First-principles data

crystal  symmetry  functional  result
IrTa2V3  No. 194  r²SCAN  cell volume V (Z = 2) 180.5 Å³; volume per atom 15.04 Å³
F8FePd2  No. 12  r2SCAN+U  conventional cell volume 281.6 Å³; number of formula units Z 2